Simulation summary

When Cs2RbMgF5 (Immm) is calculated with r2SCAN, the NN Mg–F separation is 2.02 angstrom, the NN Cs–F separation is 2.92 angstrom and the NN Rb–F separation is 3.04 angstrom.
When tetragonal manganese iron silicide (MnFeSi4) (#123) is calculated with r2SCAN, the shortest Si–Si distance is 2.35 angstrom, the NN Fe–Si separation is 2.36 angstrom and the NN Mn–Si separation is 2.37 angstrom.